[DFT (PBEsol)] B20 RhGe (P213): unit cell volume = 115.1 Å³, number of formula units Z = 4